Cr₂Nb₃Ru in P4/mmm, no. 123 / r2SCAN + spin-orbit coupling / spin magnetisation: 0.10 T
Cu(111) on B-ended TaB2(0001) (aluminium diboride structure) / r2SCAN+rVV10 / work of separation: 3.18 J/m² / work of adhesion (at most twice the metal's surface energy): 3.18 J/m² / contact angle: 44 degrees / spacing: 1.84 Å
Co₄FeHf in F4̄3m, no. 216 / r2SCAN / log moment slope with log volume: 0.78 / hydrostatic bulk modulus: 187 GPa
Lu₅O₁₂ScTa in P1, no. 1 / PBEsol / bulk modulus: 169 GPa